At the r2SCAN+rVV10 level, Fm-3m PrH2(110) on P63mc AlN(11-20), fit 2 shows a shortest distance across of 1.75 Å and an interface dipole of -1.92 eV. At the r2SCAN+rVV10 level, CsIn2NpI6 in R3 shows a sizes of spin moments (with spin-orbit coupling, Np) of 3.72 μB and a net spin moment (with spin-orbit coupling) of 3.89 μB per formula unit. At the r2SCAN level, the Y-Co-Pd compound Y4Co2Pd in Cm, monoclinic shows a calculated band gap of 0.0 eV. According to r2SCAN, Mg4NiPt2 in R-3m has a states at the Fermi level per eV per atom of its element (Ni 3d) of 0.58 and a states at the Fermi level per eV per atom of its element (Pt 5d) of 0.12. At the r2SCAN level, Ba2BiMgO6 in Fm-3m shows a volume of 15 Å³/atom. According to r2SCAN, PdRhTe3 (palladium rhodium telluride) in Cmc2_1, orthorhombic has an electrons per atom (filled shells, Pd 4d) of 9.3, a band centre from the Fermi level (filled shells, Pd 4d) of -3.26 eV, an electrons per atom (filled shells, Rh 4d) of 8.3, a band centre from the Fermi level (filled shells, Rh 4d) of -3.09 eV, an electrons per atom (filled shells, Te 5s) of 1.8 and a band centre from the Fermi level (filled shells, Te 5s) of -12.16 eV. At the r2SCAN and r2SCAN+rVV10 level, CaGeSe2 in Pm, monoclinic shows a highest polar longitudinal frequency of 239 cm-1. According to r2SCAN, Sc8Ge3Te4Se in R-3m, rhombohedral has a mean interband ε2 from 800 to 2500 nm of 7.2.